DFT results

Within DFT (r2SCAN), Pb3Ge3S2Se4 in P-3m1, No. 164 is found to have a conventional cell volume of 297.7 Å³ and a number of formula units Z of 1.